With r2SCAN+rVV10, we obtain for NaTlMgBr₄ (P2₁/m, #11) a field gradient Vzz (Na) of -0.48 ×10²¹ V/m², a field gradient's asymmetry (Na) of 0.57, a quadrupole coupling size (Na) of 1.21 MHz, a highest NQR line (Na) of 0.636 MHz, a field gradient Vzz (Tl) of -6.86 ×10²¹ V/m² and a field gradient's asymmetry (Tl) of 0.40.

Calculations on CaAu₆Sb₂ (C2/m, #12) with DFT (r2SCAN) yield a field gradient Vzz (Ca) of 1.69 ×10²¹ V/m², a field gradient's asymmetry (Ca) of 0.82, a quadrupole coupling size (Ca) of 1.67 MHz, a highest NQR line (Ca) of 0.331 MHz, a field gradient Vzz (Sb) of 9.24 ×10²¹ V/m² and a field gradient's asymmetry (Sb) of 0.83.

Calculations on NiUCl₆ (C2/m, #12) with r2SCAN+U+rVV10 yield a field gradient Vzz (Ni) of 2.93 ×10²¹ V/m², a field gradient's asymmetry (Ni) of 0.36, a quadrupole coupling size (Ni) of 11.5 MHz and a highest NQR line (Ni) of 5.86 MHz.

With r2SCAN+rVV10, we obtain for SbXe₂F₉ (Cc, #9) a field gradient Vzz (Sb) of -1.75 ×10²¹ V/m², a field gradient's asymmetry (Sb) of 0.73, a quadrupole coupling size (Sb) of 22.9 MHz and a highest NQR line (Sb) of 6.34 MHz.

Calculations on BaNiIrZn (R3m, #160) with DFT (r2SCAN) yield a field gradient Vzz (Ba) of -18.9 ×10²¹ V/m², a field gradient's asymmetry (Ba) of 0.00, a quadrupole coupling size (Ba) of 108 MHz, a highest NQR line (Ba) of 53.8 MHz, a field gradient Vzz (Ni) of -5.60 ×10²¹ V/m² and a field gradient's asymmetry (Ni) of 0.00.

With r2SCAN+rVV10, we obtain for CsAg₂InCl₆ (R3, #146) a field gradient Vzz (Cs) of 8.28 ×10²¹ V/m², a field gradient's asymmetry (Cs) of 0.00, a quadrupole coupling size (Cs) of 0.686 MHz, a highest NQR line (Cs) of 0.147 MHz, a field gradient Vzz (In) of -1.45 ×10²¹ V/m² and a field gradient's asymmetry (In) of 0.00.

With DFT (r2SCAN), we obtain for TiCo₆P₄ (P6̄m2, #187) a field gradient Vzz (Ti) of -1.56 ×10²¹ V/m², a field gradient's asymmetry (Ti) of 0.00, a quadrupole coupling size (Ti) of 9.34 MHz and a highest NQR line (Ti) of 2.00 MHz.

Calculations on HfPd₂Al₅ (I4/mmm, #139) with DFT (r2SCAN) yield a field gradient Vzz (Hf) of -7.79 ×10²¹ V/m², a field gradient's asymmetry (Hf) of 0.00, a quadrupole coupling size (Hf) of 635 MHz, a highest NQR line (Hf) of 136 MHz, a field gradient Vzz (Pd) of 0.83 ×10²¹ V/m² and a field gradient's asymmetry (Pd) of 0.00.

Calculations on Ba₃Zr₂VO₉ (C2/m, #12) with r2SCAN+U yield a field gradient Vzz (Zr) of 3.42 ×10²¹ V/m², a field gradient's asymmetry (Zr) of 0.07, a quadrupole coupling size (Zr) of 14.6 MHz, a highest NQR line (Zr) of 4.36 MHz, a field gradient Vzz (V) of 3.91 ×10²¹ V/m² and a field gradient's asymmetry (V) of 0.00.

With r2SCAN+rVV10, we obtain for CsLaMgBr₆ (P3̄1c, #163) a field gradient Vzz (Cs) of -3.50 ×10²¹ V/m², a field gradient's asymmetry (Cs) of 0.00, a quadrupole coupling size (Cs) of 0.290 MHz, a highest NQR line (Cs) of 0.062 MHz, a field gradient Vzz (La) of 3.18 ×10²¹ V/m² and a field gradient's asymmetry (La) of 0.00.

Calculations on Rh4AlSi3 (R3) with DFT (r2SCAN) yield a field gradient Vzz (Al) of -1.45 ×10²¹ V/m², a field gradient's asymmetry (Al) of 0.00, a quadrupole coupling size (Al) of 5.14 MHz, a highest NQR line (Al) of 1.54 MHz, a field gradient Vzz (Si) of -2.45 ×10²¹ V/m² and a field gradient's asymmetry (Si) of 0.30.

Calculations on AuGa (Pnma, #62) with DFT (r2SCAN) yield a field gradient Vzz (Ga) of -3.80 ×10²¹ V/m², a field gradient's asymmetry (Ga) of 0.05, a quadrupole coupling size (Ga) of 15.7 MHz and a highest NQR line (Ga) of 7.86 MHz.

With DFT (r2SCAN), we obtain for Ra2BiScO6 (Fm-3m) a field gradient Vzz (Ra) of 0.00 ×10²¹ V/m², a field gradient Vzz (Bi) of 0.00 ×10²¹ V/m², a field gradient Vzz (Sc) of 0.00 ×10²¹ V/m², a field gradient Vzz (O) of 9.86 ×10²¹ V/m², a field gradient's asymmetry (O) of 0.00 and a quadrupole coupling size (O) of 6.10 MHz.

With DFT (r2SCAN), we obtain for Y₂Co₅GaB₂ (P4/mbm, #127) a field gradient Vzz (B) of 0.19 ×10²¹ V/m², a field gradient's asymmetry (B) of 0.12, a quadrupole coupling size (B) of 0.191 MHz and a highest NQR line (B) of 0.096 MHz.

Calculations on RhPtGa (Pnma, #62) with DFT (r2SCAN) yield a field gradient Vzz (Rh) of -2.63 ×10²¹ V/m², a field gradient's asymmetry (Rh) of 0.20, a field gradient Vzz (Ga) of 5.69 ×10²¹ V/m², a field gradient's asymmetry (Ga) of 0.10, a quadrupole coupling size (Ga) of 23.5 MHz and a highest NQR line (Ga) of 11.8 MHz.

Calculations on Mg2IrGe (P63/mmc) with DFT (r2SCAN) yield a field gradient Vzz (Mg) of -0.50 ×10²¹ V/m², a field gradient's asymmetry (Mg) of 0.00, a quadrupole coupling size (Mg) of 2.41 MHz, a highest NQR line (Mg) of 0.723 MHz, a field gradient Vzz (Ge) of 17.8 ×10²¹ V/m² and a field gradient's asymmetry (Ge) of 0.00.

With DFT (r2SCAN), we obtain for CaHfIrO₆ (P3̄1c, #163) a field gradient Vzz (O) of 7.55 ×10²¹ V/m², a field gradient's asymmetry (O) of 0.15, a quadrupole coupling size (O) of 4.67 MHz and a highest NQR line (O) of 1.40 MHz.

With DFT (r2SCAN), we obtain for BiScO₄ (Cmmm, #65) a field gradient Vzz (Bi) of 26.2 ×10²¹ V/m², a field gradient's asymmetry (Bi) of 0.76, a quadrupole coupling size (Bi) of 267 MHz, a highest NQR line (Bi) of 42.3 MHz, a field gradient Vzz (Sc) of -2.78 ×10²¹ V/m² and a field gradient's asymmetry (Sc) of 0.11.

With DFT (r2SCAN), we obtain for Ag₃Cd₂RuO₆ (C2/m, #12) a field gradient Vzz (Cd) of 6.71 ×10²¹ V/m², a field gradient's asymmetry (Cd) of 0.01, a field gradient Vzz (Ru) of 2.76 ×10²¹ V/m², a field gradient's asymmetry (Ru) of 0.01, a quadrupole coupling size (Ru) of 30.7 MHz and a highest NQR line (Ru) of 9.21 MHz.

With DFT (r2SCAN), we obtain for KHgBC₃N₃Cl (P2₁/c, #14) a field gradient Vzz (K) of 0.92 ×10²¹ V/m², a field gradient's asymmetry (K) of 0.99, a quadrupole coupling size (K) of 1.34 MHz and a highest NQR line (K) of 0.773 MHz.

Calculations on Sr₃GaSn₂ (Pnma, #62) with DFT (r2SCAN) yield a field gradient Vzz (Ga) of 1.27 ×10²¹ V/m², a field gradient's asymmetry (Ga) of 0.42, a quadrupole coupling size (Ga) of 5.26 MHz and a highest NQR line (Ga) of 2.71 MHz.

Calculations on Sr₂Pd₆SiSb (C2/m, #12) with DFT (r2SCAN) yield a field gradient Vzz (Sb) of 9.75 ×10²¹ V/m², a field gradient's asymmetry (Sb) of 0.32, a quadrupole coupling size (Sb) of 128 MHz and a highest NQR line (Sb) of 37.7 MHz.

Calculations on SrCaMnF6 (P312) with r2SCAN+U yield a field gradient Vzz (F) of 4.38 ×10²¹ V/m² and a field gradient's asymmetry (F) of 0.62.

With DFT (r2SCAN), we obtain for Pd₃AgTe (P2₁/m, #11) a field gradient Vzz (Ag) of -1.73 ×10²¹ V/m², a field gradient's asymmetry (Ag) of 0.50, a field gradient Vzz (Te) of 1.77 ×10²¹ V/m² and a field gradient's asymmetry (Te) of 0.47.